{"compound": "CuAl4", "space_group": "Immm", "method": "PET-MAD-S 1.6 (machine-learned potential)", "unit cell volume (10 atoms) [Å³]": 148.5, "volume per atom [Å³]": 14.85}
{"compound": "Pb3 Pd1 Sr1", "space_group": "I4mm", "method": "DFT (LDA)", "unit cell volume [Å³]": 274.5, "number of formula units Z": 2}
{"compound": "LiMgPdSn-type CrFeCoAl", "method": "DFT (r2SCAN)", "unit cell volume [Å³]": 189.1, "number of atoms in the cell": 16}
{"compound": "Au7 V1", "space_group": "Fm-3m", "method": "DFT (LDA)", "unit cell volume [Å³]": 522.2, "number of atoms in the cell": 32, "volume per atom [Å³]": 16.32}